First-principles data

1. LuGaO₃ [P6₃/mmc, hexagonal]: r2SCAN elastic constant C11 280 GPa, elastic constant C12 131 GPa, elastic constant C13 157 GPa, elastic constant C33 275 GPa, elastic constant C44 117 GPa
2. Si₇C [P4̄3m, cubic], (110)-oriented surface, outermost layer Si, subsurface 2 Si and, on the other side, outermost layer Si₃C, subsurface Si: r2SCAN mean surface energy γ 1.46 J m-2, mean direction-averaged surface stress (tensile positive) 0.6 N/m